Al₅P₂AsBi₂ (I4̄m2) by PET-MAD-S 1.6 (machine-learned potential) -> lowest optical phonon at the zone centre (negative if imaginary) 42.66 cm⁻¹
Cd4BeSe5 (I-4), Be vacancy, in the growth that favours it most by r²SCAN+rVV10 with HSE06 band edges (remark: further charges may be stable) -> formation energy with Fermi level at valence band top (charge +2) 1.62 eV, formation energy with Fermi level at valence band top (charge 0) 2.21 eV, formation energy with Fermi level at valence band top (charge -1) 2.54 eV, formation energy with Fermi level at valence band top (charge -2) 3.48 eV